Computed values

crystal & space group & functional & result \\
\hline
MnAuTe4 & P2/m & r²SCAN+rVV10 & Te 5p orbital occupancy per atom 4.3; occupied Te 5p band center relative to the Fermi level -3.11 eV \\
Ba2MgAu3As4 & P-4m2 & r2SCAN & As 4p orbital occupancy per atom 4.2; occupied As 4p band center relative to the Fermi level -3.25 eV \\
ZnMnCr4Te8 & F-43m & r²SCAN+rVV10 & Zn 3d orbital occupancy per atom 10; zinc 3d band centre (filled states only, valence band top at zero) -7.74 eV; Mn 3d orbital occupancy per atom 5.4; manganese 3d band centre (filled states only, valence band top at zero) -3.99 eV; Cr 3d orbital occupancy per atom 4.8; chromium 3d band centre (filled states only, valence band top at zero) -2.63 eV \\
La6GeAs2Te3 & C2/m & r²SCAN+rVV10 & La 5d orbital occupancy per atom 2.0; La 4f orbital occupancy per atom 0.2; occupied La 4f band center relative to the Fermi level -2.11 eV; Ge 4s orbital occupancy per atom 1.3; occupied Ge 4s band center relative to the Fermi level -7.65 eV; Ge 4p orbital occupancy per atom 3.0 \\
Cu4AgSb & F-43m & r2SCAN & Sb 5p orbital occupancy per atom 3.8; occupied Sb 5p band center relative to the Fermi level -4.13 eV \\
UIrGa5 & P4/mmm & r2SCAN & U 6d orbital occupancy per atom 3.2; occupied U 6d band center relative to the Fermi level -3.46 eV; U 5f orbital occupancy per atom 3.0; occupied U 5f band center relative to the Fermi level -0.79 eV; Ir 5d orbital occupancy per atom 8.0; occupied Ir 5d band center relative to the Fermi level -3.38 eV \\
MgPd6Cu2 & P42/mnm & r2SCAN & Pd 4d orbital occupancy per atom 9.4; occupied Pd 4d band center relative to the Fermi level -2.53 eV; Cu 3d orbital occupancy per atom 9.8; occupied Cu 3d band center relative to the Fermi level -2.08 eV \\
SrPt3P & Cmcm & r2SCAN & Pt 5d orbital occupancy per atom 9.0; occupied Pt 5d band center relative to the Fermi level -3.62 eV; P 3p orbital occupancy per atom 3.6; occupied P 3p band center relative to the Fermi level -5.71 eV \\
C12H16B2Mg & P21/c & r²SCAN+rVV10 & B 2p orbital occupancy per atom 2.2; boron 2p band centre (filled states only, valence band top at zero) -3.90 eV; C 2p orbital occupancy per atom 3.3; carbon 2p band centre (filled states only, valence band top at zero) -4.37 eV; H 1s orbital occupancy per atom 0.7; hydrogen 1s band centre (filled states only, valence band top at zero) -5.29 eV \\
La2Pd2SiAs & P-6m2 & r2SCAN & La 5d orbital occupancy per atom 1.9; occupied La 5d band center relative to the Fermi level -2.40 eV; La 4f orbital occupancy per atom 0.2; occupied La 4f band center relative to the Fermi level -1.61 eV; Pd 4d orbital occupancy per atom 9.2; occupied Pd 4d band center relative to the Fermi level -3.22 eV \\
Zr4Mo3 & P6/mmm & r2SCAN & Zr 4d orbital occupancy per atom 3.0; occupied Zr 4d band center relative to the Fermi level -1.40 eV; Mo 4d orbital occupancy per atom 5.3; occupied Mo 4d band center relative to the Fermi level -2.01 eV \\
Sn2SiS4 & P21/m & r²SCAN+rVV10 & Sn 5s orbital occupancy per atom 1.9; tin 5s band centre (filled states only, valence band top at zero) -5.11 eV; Sn 5p orbital occupancy per atom 1.6; Si 3p orbital occupancy per atom 2.2; S 3p orbital occupancy per atom 4.6; sulfur 3p band centre (filled states only, valence band top at zero) -2.67 eV \\